compound, symmetry, functional, electronic density of states at the Fermi level N(E_F) [per eV per atom]
BaC6, P63/mmc, r²SCAN, 0.21
Ce3Pa2PuN6, C2/m, r²SCAN, 0.60
hexagonal Ti, #194, r²SCAN, 1.21
Ca8AuGa2, C2/m, r²SCAN, 0.55
tetragonal NbPd12In3, #123, r²SCAN, 0.35
Sc2MgZn, P4/mmm, r²SCAN, 0.99
orthorhombic CaAg4Si2, #65, r²SCAN, 0.31
tetragonal ZrNbIr6, #123, r²SCAN, 0.45
tetragonal BaPd2PtAs2, #139, r²SCAN, 0.41
orthorhombic Ca2SnN, #63, r²SCAN, 0.16
monoclinic NbPt8Ga2, #12, r²SCAN, 0.71
Ca3RhBi2, Pnma, r2SCAN+rVV10, 0.33